Computed values

crystal	space group	theory	photoluminescence (PL) emission energy of divalent manganese from r2SCAN with a Hubbard U correction [eV]
orthorhombic CaHfO3	Pnma	r2SCAN+U, scaled to measurement	2.11